Simulation summary

Formula & Space group & Functional & Result \\
\hline
Cu$_5$In$_7$Mg & #44 & DFT (r2SCAN) & average Bader charge of Mg 1.54 e; average Bader charge of Cu -0.30 e; average Bader charge of In -0.01 e \\
Au3SnSb2 & I4/mmm & DFT (r2SCAN) & average Bader charge of Au -0.62 e; average Bader charge of Sn 0.82 e; average Bader charge of Sb 0.52 e \\
Y4Ni2GaGe4 & C2/m & DFT (r2SCAN) & average Bader charge of Y 1.61 e; average Bader charge of Ni -0.62 e; average Bader charge of Ga -0.73 e; average Bader charge of Ge -1.12 e \\
Sc2SbS & Pnma & DFT (r2SCAN) & average Bader charge of Sc 1.61 e; average Bader charge of Sb -1.73 e; average Bader charge of S -1.49 e \\
Cu$_8$Pt$_2$Rh & #12 & DFT (r2SCAN) & average Bader charge of Rh -0.39 e; average Bader charge of Pt -0.55 e; average Bader charge of Cu 0.19 e \\
RbInP2S7 & C2 & r²SCAN+rVV10 & average Bader charge of Rb 0.87 e; average Bader charge of In 1.47 e; average Bader charge of P 1.61 e; average Bader charge of S -0.79 e \\
O$_{10}$P$_3$RbZn$_2$ & #15 & DFT (r2SCAN) & average Bader charge of Rb 0.92 e; average Bader charge of Zn 1.41 e; average Bader charge of P 3.87 e; average Bader charge of O -1.54 e \\
Sr2Pd3CuAl4 & P-4m2 & DFT (r2SCAN) & average Bader charge of Sr 1.38 e; average Bader charge of Pd -2.27 e; average Bader charge of Cu -1.14 e; average Bader charge of Al 1.30 e \\
KYI4 & C2/m & r²SCAN+rVV10 & average Bader charge of K 0.83 e; average Bader charge of Y 1.99 e; average Bader charge of I -0.70 e \\
In$_8$Mg$_4$Ni$_3$ & #115 & DFT (r2SCAN) & average Bader charge of Mg 1.53 e; average Bader charge of Ni -1.05 e; average Bader charge of In -0.37 e \\
O$_7$Si$_2$SrTi & #5 & DFT (r2SCAN) & average Bader charge of Sr 1.65 e; average Bader charge of Ti 2.43 e; average Bader charge of Si 3.32 e; average Bader charge of O -1.53 e \\
Ca$_2$O$_4$Sn & #74 & DFT (r2SCAN) & average Bader charge of Ca 1.58 e; average Bader charge of Sn 2.49 e; average Bader charge of O -1.41 e \\
In$_6$PdSb$_2$ & #189 & r²SCAN+rVV10 & average Bader charge of Pd -0.87 e; average Bader charge of In 0.34 e; average Bader charge of Sb -0.57 e \\
Er$_2$O$_{14}$STe$_4$ & #2 & DFT (r2SCAN) & average Bader charge of Er 2.31 e; average Bader charge of Te 2.43 e; average Bader charge of S 4.08 e; average Bader charge of O -1.32 e \\
Cr$_2$NRu$_2$ & #166 & DFT (r2SCAN) & average Bader charge of Cr 1.05 e; average Bader charge of Ru -0.30 e; average Bader charge of N -1.49 e \\
Be$_2$Cl$_6$HgIn$_2$ & #2 & r²SCAN+rVV10 & average Bader charge of Hg 0.03 e; average Bader charge of Be 1.72 e; average Bader charge of In 0.78 e; average Bader charge of Cl -0.84 e \\
Ba$_3$In$_7$Sn$_4$ & #12 & DFT (r2SCAN) & average Bader charge of Ba 1.23 e; average Bader charge of In -0.14 e; average Bader charge of Sn -0.67 e \\
In$_4$SSe$_5$ & #12 & r²SCAN+rVV10 & average Bader charge of In 1.26 e; average Bader charge of Se -0.78 e; average Bader charge of S -1.11 e \\
MgNiRhTi & #216 & DFT (r2SCAN) & average Bader charge of Mg 1.58 e; average Bader charge of Ti 1.42 e; average Bader charge of Ni -1.09 e; average Bader charge of Rh -1.91 e \\
Mg$_2$Ni$_3$P & #166 & DFT (r2SCAN) & average Bader charge of Mg 1.60 e; average Bader charge of Ni -0.74 e; average Bader charge of P -0.97 e \\
RuSeS & Pmn21 & DFT (r2SCAN) & average Bader charge of Ru 0.55 e; average Bader charge of Se -0.12 e; average Bader charge of S -0.44 e \\
LiTlReCl6 & P-31c & r²SCAN+rVV10 & average Bader charge of Li 0.91 e; average Bader charge of Tl 0.80 e; average Bader charge of Re 1.84 e; average Bader charge of Cl -0.59 e \\
Sr3PdCu & P21/m & DFT (r2SCAN) & average Bader charge of Sr 1.12 e; average Bader charge of Pd -1.91 e; average Bader charge of Cu -1.45 e \\
C6H8N2O2S2 & P21/c & r²SCAN+rVV10 & average Bader charge of C 0.27 e; average Bader charge of H 0.08 e; average Bader charge of O -1.37 e; average Bader charge of N -1.35 e; average Bader charge of S 1.61 e \\